First-principles data

formula	space group	case	method	remark	result
cubic SiC2N4(100) with a cubic Cr(100) overlayer	-	-	r2SCAN+rVV10 with HSE06 band edges	this method failed a lab check: a barrier's change between two metals on one substrate	Schottky barrier height for electrons 2.76 eV; Schottky barrier height for holes 2.80 eV
Ga3 In1 Mg4	P4/mmm	-	r²SCAN	-	In 5s projected DOS at the Fermi level (states/eV per In atom) 0.083; In 5p projected DOS at the Fermi level (states/eV per In atom) 0.36; Ga 4s projected DOS at the Fermi level (states/eV per Ga atom) 0.10; Ga 4p projected DOS at the Fermi level (states/eV per Ga atom) 0.34
Pt6 Si5(103) surface	P21/m	-	r²SCAN	-	surface energy per unit area 1.6 J/m^2
Ag2 Ru1 Zn5	I4/mmm	-	r²SCAN	-	second-order elastic constant C11 160 GPa; second-order elastic constant C12 103 GPa; second-order elastic constant C13 113 GPa; second-order elastic constant C33 149 GPa; second-order elastic constant C44 73.6 GPa; second-order elastic constant C66 69.1 GPa
Ba(OH)Br (barium hydroxide bromide)	Pnma	-	r2SCAN with spin–orbit coupling	-	spin splitting of the valence band 0.00 meV; valence-band spin-splitting constant 0.00 eV Å; SOC-induced conduction-band spin splitting 0.00 meV; conduction band spin splitting parameter αc 0.00 eV Å
K1 O1 Sb1 Se1	Cc	-	r2SCAN+rVV10	-	electric field gradient (EFG) Vzz at selenium nuclei 30.5 ×10²¹ V/m²; quadrupole asymmetry parameter for selenium 0.41
Au3 P4 Sc2	P-1	-	r2SCAN+rVV10	-	D_calc 7.43 g/cc; energy relative to competing phases 224 meV per atom; cohesive energy per atom 4.37 eV per atom; total DOS at the Fermi energy 0.17 per eV per atom
C1 Ge2 Sc2 Y2	I4/mmm	-	r²SCAN	-	optical dielectric constant (real part, 633 nm) 9.1; dielectric loss factor ε″ at 633 nm wavelength 19
MnCuZn2	P4/mmm	-	r²SCAN	-	E_form -0.1 eV per atom
Al1 Fe14 Ga1	Cmmm	-	r²SCAN	-	density of electronic states g(E) within roughly 0.4 eV on either side of the Fermi level 0.623 states/eV per atom; spin polarisation in the vicinity of the Fermi level -42.23 %; maximum site-projected spin moment 2.847 μB
Fe1 Pd6 Zn2	P42/mnm	-	r²SCAN	-	Fe 3d projected DOS at the Fermi level (states/eV per Fe atom) 0.53; Pd 4d projected DOS at the Fermi level (states/eV per Pd atom) 0.26; Zn 3d projected DOS at the Fermi level (states/eV per Zn atom) 0.007
beta-Ga2O3	C2/m	Al on Ga's site next to a vacancy of Ga	HSE	Al_Ga–v_Ga(+1) can rearrange into a lower defect; Al_Ga–v_Ga can rearrange into a lower defect; v_Ga(+2) can rearrange into a lower defect; the host may rearrange around v_Ga(+2); v_Ga can rearrange into a lower defect	binding energy Eb for Fermi level at the host's own trapped hole's level (positive if bound) -1.00 eV
antiperovskite lithium oxide bromide	-	-	r²SCAN	-	m*_DOS (electrons) 1.0 m0; 300 K effective density of conduction-band states NC 2.7e+19 cm^-3; energy separation to the next conduction band 1.44 eV; effective hole mass 1.4 m0; valence band DOS mass 5.1 m0; Nv at 300 K 2.9e+20 cm^-3
Ni15 O24 Ti4	P-3m1	-	r2SCAN+U	-	% change in a per 1% change in cell volume 0.33; axial strain εc (%) at a volume strain of 1% 0.34
O1 P1 Pt1 Y1	P4/nmm	lattice parameters set to LaPtPO values	mBEEF	-	density of electronic states g(E) within roughly 0.2 eV on either side of the Fermi level 0.313 states/eV per atom
Cu2 Mg1 S4 Si1	I-42m	holes	r2SCAN with spin–orbit coupling	-	max. power factor/τ (T = 300 K) 18 ×10¹⁰ W/(m K² s); max. power factor/τ (T = 600 K) 48 ×10¹⁰ W/(m K² s); max. power factor/τ (T = 900 K) 64 ×10¹⁰ W/(m K² s)